At the r2SCAN level, orthorhombic As$_4$Be$_2$GeSi [Ama2, #40] shows a unit-cell volume of 621.0 Å³, a number of formula units Z of 4 and a volume per atom of 19.41 Å³.
At the PET-OMat-S (machine-learned potential) level, scheelite-type barium molybdate [I4$_1$/a, #88] shows a unit-cell volume (24 atoms) of 418.1 Å³ and a volume per atom of 17.42 Å³.
At the PBEsol level, tetragonal HfO$_6$Sr$_2$Ti [I4/m, #87] shows a unit-cell volume of 252.3 Å³, a number of formula units Z of 2 and a volume per atom of 12.62 Å³.
According to SevenNet-l3i5+D3(BJ) (machine-learned potential), orthorhombic BaO$_6$PbSnTi [Pmmm, #47] has a unit-cell volume of 133.6 Å³, a number of formula units Z of 1 and a volume per atom of 13.36 Å³.
At the SCAN level, BaCaAl4Se4Te4 [C222] shows a unit-cell volume (28 atoms) of 863.7 Å³.
At the PBE level, orthorhombic AlB$_2$GaN$_4$ [Amm2, #38] shows a unit-cell volume of 136.0 Å³ and a number of formula units Z of 2.
At the r2SCAN level, monoclinic Ge$_3$Ni$_4$Si [Pm, #6] shows a unit-cell volume of 103.5 Å³ and a number of atoms in the cell of 8.
At the rVV10 level, triclinic F$_2$O$_2$Pt [P$\bar{1}$, #2] shows a unit-cell volume of 132.3 Å³ and a number of atoms in the cell of 10.
At the r2SCAN+D4 level, trigonal Te [P3121] shows a unit-cell volume of 96.27 Å³ and a number of atoms in the cell of 3.
According to PET-OMat-S (machine-learned potential), ScAg2 [I4/mmm] has a unit-cell volume (6 atoms) of 113.9 Å³ and a volume per atom of 18.99 Å³.
According to r2SCAN+U+rVV10, Ca2Ni3O8 [C2/m] has a unit-cell volume of 284.4 Å³ and a number of atoms in the cell of 26.
According to LDA, L12 FeNi$_3$ has a unit-cell volume (4 atoms) of 40.96 Å³ and a volume per atom of 10.24 Å³.